Computed values

r²SCAN+SOC predicts that F₂OPd₂ [I4₁/amd] (remark: The undoped crystal's own electrons and holes change the coefficient by 10 μV/K or more up to 10¹⁹ per cm³ at 900 K, and the second set's often at heavier doping and lower temperature too. Those values, of which some even have their sign reversed, hang on the gap, and on giving electrons and holes the same relaxation time. r2SCAN usually makes a gap too narrow. HSE06 gives these bands a gap of 2.87 eV; The holes are so heavy that they may hop rather than move in bands, which the calculation assumes) has an undoped thermopower at 600 K with ∇T along a of -382 μV K⁻¹, an undoped thermopower at 900 K with ∇T along a of -366 μV K⁻¹, an intrinsic Seebeck coefficient along the c axis at 600 K of -688 μV K⁻¹ and an intrinsic Seebeck coefficient along the c axis at 900 K of -503 μV K⁻¹. HSE06+SOC gives CaCd₂P₂ [P-3m1] an undoped thermopower at 900 K with ∇T along a of -534 μV K⁻¹ and an intrinsic Seebeck coefficient along the c axis at 900 K of -27 μV K⁻¹. HSE06+SOC predicts that As₄Be₂SiSn [I-4] has a Seebeck coefficient at zero doping and T = 900 K of 48 μV K⁻¹. HSE06+SOC predicts that ordered Hg₀.₅Zn₀.₅Se [P-4m2] has an undoped thermopower at 600 K with ∇T along a of -518 μV K⁻¹, an undoped thermopower at 900 K with ∇T along a of -347 μV K⁻¹, an intrinsic Seebeck coefficient along the c axis at 600 K of -537 μV K⁻¹ and an intrinsic Seebeck coefficient along the c axis at 900 K of -350 μV K⁻¹. r²SCAN+SOC gives HfPbS₃ [Pnma] an undoped thermopower at 900 K with ∇T along a of -319 μV K⁻¹, a Sb (undoped, 900 K) of -335 μV K⁻¹ and an intrinsic Seebeck coefficient along the c axis at 900 K of 660 μV K⁻¹. HSE06+SOC predicts that PtSi3As2 [P1] has a Seebeck coefficient at zero doping and T = 600 K of -200 μV K⁻¹ and a Seebeck coefficient at zero doping and T = 900 K of -173 μV K⁻¹. HSE06+SOC predicts that FPSrZn [P4/nmm] has a Seebeck coefficient at zero doping and T = 900 K of -255 μV K⁻¹. HSE06+SOC gives CdCu₂Se₄Si [I-42m] a Seebeck coefficient at zero doping and T = 900 K of -532 μV K⁻¹. r²SCAN+SOC gives BiKS₂ [R-3m] (remark: The undoped crystal's own electrons and holes change the coefficient by 10 μV/K or more up to 10¹⁸ per cm³ at 900 K, and the second set's often at heavier doping and lower temperature too. Those values hang on the gap, and on giving electrons and holes the same relaxation time. r2SCAN usually makes a gap too narrow. HSE06 gives these bands a gap of 1.54 eV) an undoped thermopower at 900 K with ∇T along a of -417 μV K⁻¹ and an intrinsic Seebeck coefficient along the c axis at 900 K of -348 μV K⁻¹. r²SCAN+SOC gives InAlTe2 [I4/mcm] (remark: The undoped crystal's own electrons and holes change the coefficient by 10 μV/K or more up to 10¹⁹ per cm³ at 300 K, up to 10¹⁹ at 600 K and up to 10²⁰ at 900 K, and the second set's often at heavier doping and lower temperature too. Those values hang on the gap, and on giving electrons and holes the same relaxation time. r2SCAN usually makes a gap too narrow. HSE06 gives these bands a gap of 0.18 eV) an undoped thermopower at 300 K with ∇T along a of 120 μV K⁻¹, an undoped thermopower at 600 K with ∇T along a of 98 μV K⁻¹, an undoped thermopower at 900 K with ∇T along a of 79 μV K⁻¹, an intrinsic Seebeck coefficient along the c axis at 300 K of -164 μV K⁻¹, an intrinsic Seebeck coefficient along the c axis at 600 K of -179 μV K⁻¹ and an intrinsic Seebeck coefficient along the c axis at 900 K of -184 μV K⁻¹. r²SCAN+SOC gives BiSiTe₃ [P-31m] (remark: The undoped crystal's own electrons and holes change the coefficient by 10 μV/K or more up to 10¹⁹ per cm³ at 600 K and up to 10¹⁹ at 900 K, and the second set's often at heavier doping and lower temperature too. Those values, of which some even have their sign reversed, hang on the gap, and on giving electrons and holes the same relaxation time. r2SCAN usually makes a gap too narrow. HSE06 gives these bands a gap of 0.34 eV) a Seebeck coefficient at zero doping and T = 300 K of -232 μV K⁻¹, a Seebeck coefficient at zero doping and T = 600 K of -124 μV K⁻¹ and a Seebeck coefficient at zero doping and T = 900 K of -62 μV K⁻¹. r²SCAN+SOC gives B₂Cu₂SSe₃ [C2] an intrinsic thermopower along the most conductive direction at 900 K of 48 μV K⁻¹, a Seebeck coefficient α without doping (second most conductive axis, T = 900 K) of -380 μV K⁻¹ and a 900 K undoped thermopower along the axis of third-highest σ of -681 μV K⁻¹. r²SCAN+SOC gives BLiSi₂ [P4₂/nmc] an intrinsic Seebeck coefficient along the c axis at 900 K of 582 μV K⁻¹. HSE06+SOC gives w-AsB an undoped thermopower at 900 K with ∇T along a of -329 μV K⁻¹ and an intrinsic Seebeck coefficient along the c axis at 900 K of 433 μV K⁻¹. HSE06+SOC predicts that Bi6GeSe10 [R-3m] has a Seebeck coefficient at zero doping and T = 300 K of -114 μV K⁻¹ and a Seebeck coefficient at zero doping and T = 600 K of -96 μV K⁻¹. r²SCAN+SOC predicts that Ga₂InSb₃ [Cc] (remark: The undoped crystal's own electrons and holes change the coefficient by 10 μV/K or more up to 10¹⁸ per cm³ at 300 K, up to 10¹⁹ at 600 K and up to 10¹⁹ at 900 K, and the second set's often at heavier doping and lower temperature too. Those values, of which some even have their sign reversed, hang on the gap, and on giving electrons and holes the same relaxation time. r2SCAN usually makes a gap too narrow. HSE06 gives these bands a gap of 0.40 eV) has an intrinsic thermopower along the most conductive direction at 300 K of -156 μV K⁻¹, an intrinsic thermopower along the most conductive direction at 600 K of -112 μV K⁻¹, an intrinsic thermopower along the most conductive direction at 900 K of -151 μV K⁻¹, a Seebeck coefficient α without doping (second most conductive axis, T = 300 K) of -162 μV K⁻¹, a Seebeck coefficient α without doping (second most conductive axis, T = 600 K) of -115 μV K⁻¹ and a Seebeck coefficient α without doping (second most conductive axis, T = 900 K) of -133 μV K⁻¹.